First-principles data

Fe3Co4 (Cm) by r2SCAN meta-GGA => Fe–Co nearest-neighbor distance 2.42 angstrom
La2Rh2Ga3 (C2/m) by r2SCAN meta-GGA => Rh–Ga nearest-neighbor distance 2.59 angstrom, La–Rh nearest-neighbor distance 2.87 angstrom
PaRuRh2H (P4/mmm) by r2SCAN meta-GGA => Rh–H nearest-neighbor distance 2.01 angstrom, Ru–H nearest-neighbor distance 2.07 angstrom, Pa–Ru nearest-neighbor distance 2.84 angstrom
Mg3HfZn4 (I4/mmm) by r2SCAN meta-GGA => Mg–Zn nearest-neighbor distance 2.78 angstrom, Hf–Zn nearest-neighbor distance 2.82 angstrom
Ti2BiSb (Pbcm) by r2SCAN meta-GGA => Ti–Sb nearest-neighbor distance 2.78 angstrom, Ti–Bi nearest-neighbor distance 2.89 angstrom
C14H11ClN2O (P-1) by r2SCAN+rVV10 => C–Cl nearest-neighbor distance 1.74 angstrom
InCm2SbO7 (Imma) by r2SCAN meta-GGA => Sb–O nearest-neighbor distance 1.98 angstrom, In–O nearest-neighbor distance 2.14 angstrom, minimum Cm–O interatomic distance 2.27 angstrom
FrInBi2 (C2/c) by r2SCAN+rVV10 => In–Bi nearest-neighbor distance 2.98 angstrom, Fr–In nearest-neighbor distance 4.00 angstrom
YPtAl4 (Cmcm) by r2SCAN meta-GGA => Pt–Al nearest-neighbor distance 2.43 angstrom, minimum Al–Al interatomic distance 2.68 angstrom, Y–Al nearest-neighbor distance 2.93 angstrom
NaCuRe2O8 (C2/m) by r2SCAN meta-GGA => Re–O nearest-neighbor distance 1.71 angstrom, Cu–O nearest-neighbor distance 2.01 angstrom, Na–O nearest-neighbor distance 2.29 angstrom
TlAgCd2Cl8 (P2/m) by r2SCAN+rVV10 => Cd–Cl nearest-neighbor distance 2.57 angstrom, Tl–Cl nearest-neighbor distance 2.57 angstrom, Ag–Cl nearest-neighbor distance 2.68 angstrom
CrMnIrAl (F-43m) by r2SCAN meta-GGA => Cr–Al nearest-neighbor distance 2.61 angstrom, Cr–Mn nearest-neighbor distance 2.61 angstrom, Mn–Ir nearest-neighbor distance 2.61 angstrom
ScCoAl3 (Pnma) by r2SCAN meta-GGA => Co–Al nearest-neighbor distance 2.33 angstrom, Sc–Co nearest-neighbor distance 2.87 angstrom
Ag7Au3 (C2/m) by r2SCAN meta-GGA => minimum Ag–Ag interatomic distance 2.89 angstrom, Ag–Au nearest-neighbor distance 2.89 angstrom
Ag3IrI2Cl6 (C2/m) by r2SCAN+rVV10 => Ir–Cl nearest-neighbor distance 2.31 angstrom, Ag–I nearest-neighbor distance 2.75 angstrom, Ag–Cl nearest-neighbor distance 2.76 angstrom
Sc4BiP3 (P63/mmc) by r2SCAN meta-GGA => Sc–P nearest-neighbor distance 2.60 angstrom, Sc–Bi nearest-neighbor distance 3.05 angstrom